DFT results

| Crystal | Space group | System | Functional | Result |
|---|---|---|---|---|
| vacancy-ordered double perovskite Cs2TeBr6 | Fm-3m | element: Cs | PBEsol, harmonic | ratio of upper to lower edge frequency of the lowest phonon band gap (PBEsol, 1 if no gap) 1.2; ZPE (PBEsol) 14.7 meV/atom; phonon entropy at 298 K calculated with the PBEsol functional 491.4 J/(mol K); isochoric heat capacity at T = 298 K from harmonic lattice dynamics (DFT-PBEsol) 220.5 J/(mol K); PBEsol cesium phonon band center 41 cm^-1; DFT-PBEsol per-axis ⟨u²⟩^(1/2) of Cs at T = 298 K 0.208 Å |
| rhombohedral PbZrO3 | R3c | - | PBEsol, harmonic | ratio of upper to lower edge frequency of the lowest phonon band gap (PBEsol, 1 if no gap) 1.09; ZPE (PBEsol) 50.1 meV/atom; phonon entropy at 298 K calculated with the PBEsol functional 138.5 J/(mol K) |